Simulation summary

QSGW with the vertex run on monoclinic ScZr4Ir2Cu3Sn5 [C2, no. 5] finished: E_g (QSGW with vertex corrections) = 0.21 eV, minimum direct band gap from QSGW with vertex corrections = 0.53 eV
r2SCAN+U shifted to the HSE06 gap run on tetragonal BiCrHfO6 [P42nm, no. 102] finished: computed absorption edge offset above E_g = 0.25 eV, photon energy hν at the 10 per micron onset of direct absorption = 3.40 eV, direct contribution to the absorption coefficient at 589 nm = 0.00 per μm, ideal PCE at 0.5 μm absorber thickness (direct transitions only) = 8.1 %
DFT-HSE06 run on tetragonal HfPd3Zn2 [P4/mmm, no. 123] finished: density of states within about 0.4 eV of the Fermi energy = 0.322 states/eV per atom
DFT-r2SCAN run on tetragonal LaSc2Ga3 [P4/mmm, no. 123] finished: Sc quadrupolar coupling magnitude = 2.69 MHz, highest Sc NQR frequency = 0.575 MHz
DFT-HSE06 run on a-GeO (atomic ratio Ge:O = 33.3:66.7), substitutional zinc on the germanium site, mean over sites (remark: this method missed its lab check; a learned potential made the glass; only 3 of 6 sites gave a value) finished: vertical CTL (-1 → 0) vs. VBM = 0.84 eV, unrelaxed charge transition level, energy below E_CBM, -1 → 0 in the -1 geometry = 4.44 eV
r2SCAN+rVV10 run on monoclinic Ca3Pm2UAs6 [C2/m, no. 12] finished: E_form = -1.44 eV atom⁻¹
r2SCAN shifted to the HSE06 gap run on monoclinic K2ZrGe2O7 [C2/c, no. 15] finished: photon energy hν at the 1 per micron onset of direct absorption = 6.27 eV, computed absorption edge offset above E_g = 0.33 eV, photon energy hν at the 10 per micron onset of direct absorption = 6.71 eV, direct contribution to the absorption coefficient at 589 nm = 0.00 per μm, ideal PCE at 0.5 μm absorber thickness (direct transitions only) = 0.0 %
MS0 run on orthorhombic Cs2Na2HfTe4 [C222, no. 21] finished: E_form = -1.07 eV atom⁻¹
DFT-r2SCAN run on orthorhombic Ca5NbN5 [Pbcm, no. 57] finished: 4d orbital population per Nb atom (occupied states) = 3.2, occupied Nb 4d band centre relative to the VBM = -2.65 eV, 2p orbital population per N atom (occupied states) = 4.6, occupied N 2p band centre relative to the VBM = -1.36 eV
DFT-HSE06 run on Hf5ZrN5 [C2/m], neutral O interstitial, 44-atom cell, from the pure elements (remark: doubtful: it includes the strain energy of another functional's geometry) finished: E_form = -4.11 eV
r2SCAN+rVV10 run on a-GaGeWOx (Ga:Ge:W = 52:28:20) (remark: a learned potential made the glass; the cells have voids) finished: Born effective charge averaged over Ga atoms = 3.04 e, Born effective charge averaged over Ge atoms = 3.40 e, Born effective charge averaged over O atoms = -1.77 e, Born effective charge averaged over W atoms = 4.58 e
DFT-r2SCAN run on hexagonal LaPd5 [P6/mmm, no. 191] finished: 5d orbital population per La atom (occupied states) = 1.8, centre of gravity of the occupied La 5d states with respect to the Fermi energy = -2.69 eV, 4f orbital population per La atom (occupied states) = 0.2, centre of gravity of the occupied La 4f states with respect to the Fermi energy = -2.06 eV, 4d orbital population per Pd atom (occupied states) = 9.3, centre of gravity of the occupied Pd 4d states with respect to the Fermi energy = -2.63 eV
DFT-r2SCAN run on BaSr2LaPd [P4/mmm] finished: absorption cross section per particle volume (C_abs/V) for a small sphere immersed in water, 400 to 700 nm = 40 μm²/μm³, absorption cross section per particle volume (C_abs/V) for a small sphere immersed in water, 700 to 1350 nm = 8.4 μm²/μm³
DFT-r2SCAN run on Sr2MgIn [P4/mmm] finished: Mg quadrupolar coupling magnitude = 3.49 MHz, highest Mg NQR frequency = 1.05 MHz, V_zz at the In nucleus = 7.78 ×10²¹ V/m², In-site field-gradient asymmetry parameter = 0.00, In quadrupolar coupling magnitude = 145 MHz, highest In NQR frequency = 24.2 MHz
dielectric-dependent PBE0 run on film of a-Y0.7Hf0.3O1.65 on 4H-SiC (remark: a learned potential made the glass) finished: computed band gap of the dielectric = 5.894 eV
r2SCAN+rVV10 with HSE06 band edges run on triclinic Cd(CH4N2S)2(SCN)2·2H2O [P-1, no. 2], substitutional gadolinium on the cadmium site finished: ZPL position for electron capture by a center of charge 0 = 2.58 eV, relaxation energy E_rel (electron capture, initial charge 0) = 2.15 eV, average phonon energy for electron capture in charge state 0 = 44 meV, configuration-coordinate crossing-point barrier for electron capture by the 0 charge state = 0.02 eV
DFT-HSE06 run on (100)-oriented tetragonal Cd4BeS5 surface [I-4, no. 82], outermost layer Cd, subsurface S, from the bulk band edges finished: VBM depth below vacuum = 6.70 eV
DFT-r2SCAN run on tetragonal LaMg12 [I4/mmm, no. 139] finished: number of electrons outside the atoms per formula unit = 7.93
PET-MAD-S 1.6 (machine-learned potential) run on tetragonal Ta5Al3 [I4/mcm, no. 140] (remark: without LO-TO splitting) finished: highest-frequency Γ mode without LO–TO splitting = 481 cm⁻¹
r2SCAN+rVV10 run on Ta4AlC3(0001)/cubic ZnS(110) (remark: this method failed a lab check: work of separation) finished: ideal work of separation = 2.34 J/m^2
r2SCAN+SOC run on Ba2P7Br [P21/m], electrons finished: Seebeck coefficient at 600 K and a carrier concentration of 1e+18 cm⁻³ = -632 μV/K, Seebeck coefficient at 600 K and a carrier concentration of 1e+19 cm⁻³ = -434 μV/K, Seebeck coefficient at 600 K and a carrier concentration of 1e+20 cm⁻³ = -245 μV/K, Seebeck coefficient at 600 K and a carrier concentration of 1e+21 cm⁻³ = -95 μV/K
DFT-r2SCAN run on tetragonal CuCmOTe [P4/nmm, no. 129] finished: energy above hull (E_hull) = 26 meV atom⁻¹, E_coh = 5.11 eV atom⁻¹, calculated density = 9.75 g/cc, total magnetic moment = 0.00 μB per formula unit, heat of formation with spin-orbit effects included = -1.888 eV atom⁻¹
DFT-PBEsol run on monoclinic KLiSnS2 [C2/m, no. 12], at 1 GPa finished: lowest zone-centre optic mode frequency (negative when imaginary) = 32.23 cm⁻¹
DFT-r2SCAN run on orthorhombic SrCu2Si [Cmcm, no. 63] finished: V/N = 19.0 Å3/atom